Calculated properties

| Crystal | Space group | Functional | Result |
|---|---|---|---|
| Sc₃CuAu | P2/m, no. 10 | r2SCAN | cell volume 207.8 Å³; number of atoms in the cell 10 |
| MnSnSiO6 | P312 | r²SCAN+U | cell volume V (9 atoms) 86.13 Å³ |
| GaYN2 | R3m | PBEsol | unit cell volume (hexagonal axes) 175.1 Å³; number of formula units Z 3; volume per atom 14.59 Å³ |
| SnGe₂S₃Se₃ | P31m, no. 157 | PET-MAD-S 1.6+D3(BJ) (machine-learned potential) | unit cell volume (Z = 1) 200.9 Å³ |
| CaZnPH | R-3m | SevenNet-l3i5 (machine-learned potential) | unit-cell volume (hexagonal axes) 409.2 Å³; number of atoms in the cell 24 |
| TaMoS₄ | P6̄m2, no. 187 | PBE+D3(BJ) | cell volume V (6 atoms) 108.2 Å³; volume per atom 18.04 Å³ |
| Li₃H₂ | P3̄m1, no. 164 | r2SCAN | cell volume V 51.15 Å³; number of atoms in the cell 5 |
| NbSn₂S₆ | P3̄m1, no. 164 | rev-vdW-DF2 | volume of the conventional unit cell (9 atoms) 194.7 Å³ |
| LiCo(CO₃)₂ | R3̄, no. 148 | r2SCAN | volume of the conventional unit cell (hexagonal axes) 255.3 Å³; number of formula units Z 3 |
| Ta₃W₅ | Im3̄m, no. 229 | PBEsol | cell volume V (16 atoms) 260.4 Å³ |
| Mg2HgZn5Te8 | P3m1 | HISS | volume of the unit cell 487.2 Å³; number of formula units Z 1 |
| Ga₃AlSb₂As₂ | Pmm2, no. 25 | PET-MAD-S 1.6 (machine-learned potential) | volume of the unit cell 206.8 Å³; number of atoms in the cell 8 |
| Cs₂Te | Fm3̄m, no. 225 | r2SCAN | cell volume V 721.6 Å³; number of formula units Z 4 |
| LuTaO₄ | P2/c, no. 13 | PBE | unit cell volume 149.2 Å³; number of atoms in the cell 12 |
| CrMn₆SnN₂ | P4/mmm, no. 123 | r2SCAN | unit-cell volume 131.7 Å³; number of formula units Z 1 |
| Sn₄SiGe₃ | P3m1, no. 156 | PBE | unit cell volume (8 atoms) 234.4 Å³ |
| HfSnO₄ | I4₁/a, no. 88 | r2SCAN | conventional cell volume 269.9 Å³; number of formula units Z 4 |
| RbAcSnSe₃ | P2₁/m, no. 11 | r²SCAN+rVV10 | unit cell volume 439.0 Å³; number of atoms in the cell 12 |
| Sr2AuSb | P4/mmm | r2SCAN | cell volume (4 atoms) 122.4 Å³ |
| Ca₄CdCu₃O₈ | I4/mmm, no. 139 | PBEsol | cell volume (32 atoms) 386.9 Å³ |
| CsTc₂As₂ | I4/mmm, no. 139 | r2SCAN | unit cell volume (10 atoms) 240.4 Å³; volume per atom 24.04 Å³ |
| Pb2CGe | Cm | PBE | unit-cell volume 411.6 Å³; number of atoms in the cell 16 |
| Pb₃Ge₃S₂Se₄ | P3̄m1, no. 164 | r2SCAN | volume of the conventional unit cell (Z = 1) 297.7 Å³ |
| Li2AgSb | Cmcm | r2SCAN | cell volume V (Z = 4) 331.4 Å³ |
| LaLiOS | P4/nmm, no. 129 | PBEsol | volume of the conventional unit cell (8 atoms) 136.2 Å³ |
| KTl₃Se₂ | C2/m, no. 12 | r²SCAN+rVV10 | unit-cell volume (Z = 4) 765.4 Å³ |
| Ca₆ZnIn₃ | P2₁/m, no. 11 | r2SCAN | volume of the conventional unit cell 586.8 Å³; number of atoms in the cell 20; volume per atom 29.34 Å³ |
| Ba₂Sr₂Se₃Te | I4/mmm, no. 139 | PET-MAD-S 1.6+D3(BJ) (machine-learned potential) | cell volume (16 atoms) 559.9 Å³ |
| In₂Ge₃Bi₂ | Pnnm, no. 58 | r²SCAN+rVV10 | cell volume (Z = 2) 377.0 Å³ |
| CdPbN₂ | I4̄2d, no. 122 | LAK | volume of the conventional unit cell (16 atoms) 287.0 Å³ |
| KLiCu₂Br₄ | I222, no. 23 | HSEsol | unit cell volume 433.2 Å³; number of formula units Z 2 |
| Ti₄AlSi₇ | I4̄m2, no. 119 | r2SCAN | cell volume (24 atoms) 344.6 Å³ |